r²SCAN run on Cu₇ZnAl₄ (P1̄) finished: reflectivity for light of wavelength 450 nm = 60 %, reflectivity for light of wavelength 550 nm = 63 %, reflectivity for light of wavelength 633 nm = 63 %, reflectivity for light of wavelength 650 nm = 63 %
r²SCAN run on MgHf₆Rh₅ (Immm) finished: reflectivity for light of wavelength 450 nm = 37 %, reflectivity for light of wavelength 550 nm = 47 %, reflectivity for light of wavelength 633 nm = 50 %, reflectivity for light of wavelength 650 nm = 52 %
r²SCAN run on half-Heusler MgNiBi finished: reflectivity for light of wavelength 450 nm = 52 %, reflectivity for light of wavelength 550 nm = 28 %, reflectivity for light of wavelength 633 nm = 27 %, reflectivity for light of wavelength 650 nm = 36 %
r²SCAN run on Ni₇B₃ (P6₃mc) finished: reflectivity for light of wavelength 450 nm = 46 %, reflectivity for light of wavelength 550 nm = 52 %, reflectivity for light of wavelength 633 nm = 56 %, reflectivity for light of wavelength 650 nm = 56 %